Cu$_{6}$Sn$_{5}$ with Ni substituted for 5 of the 12 Cu atoms / r2SCAN / volume change on forming from the elements -9.07 % / heat of formation -0.166 eV/atom / energy above competing phases -0.018 eV/atom
GdPo (gadolinium polonide) in P$\bar{6}$m2, no. 187 / r2SCAN+rVV10 / cohesive energy 4.65 eV/atom / states at Fermi level 0.13 per eV per atom / unenhanced Sommerfeld coefficient 0.60 mJ/(mol K²) / density 9.45 g/cm³ / formation energy with spin-orbit coupling -1.177 eV/atom
NiCo$_{2}$Se$_{4}$ in Fd$\bar{3}$m, no. 227 / r2SCAN / energy above hull 0.0 meV/atom / cohesive energy 3.82 eV/atom / states at Fermi level 0.37 per eV per atom / unenhanced Sommerfeld coefficient 6.02 mJ/(mol K²) / density 6.90 g/cm³
LaY$_{2}$Si$_{4}$ in Immm, no. 71 / r2SCAN / energy above hull 0.0 meV/atom / cohesive energy 5.24 eV/atom / states at Fermi level 0.35 per eV per atom / unenhanced Sommerfeld coefficient 5.88 mJ/(mol K²) / density 4.71 g/cm³
Ti$_{2}$Co$_{3}$Ni$_{2}$Al$_{3}$ in P4mm, no. 99 / PBEsol+DMFT / electronic heat capacity coefficient γ 27.43 mJ/(mol K²)
MgYCo$_{2}$Cu$_{2}$ in Imm2, no. 44 / PBEsol+DMFT / electronic heat capacity coefficient γ 40.914 mJ/(mol K²)
Co$_{3}$Ni$_{2}$AgIn$_{2}$ in R3m, no. 160 / PBEsol+DMFT / electronic heat capacity coefficient γ 126.24 mJ/(mol K²)
CaCoCH in P4/nmm, no. 129 / r2SCAN / energy above hull 92 meV/atom / cohesive energy 4.44 eV/atom / states at Fermi level 0.23 per eV per atom / unenhanced Sommerfeld coefficient 2.16 mJ/(mol K²) / density 4.12 g/cm³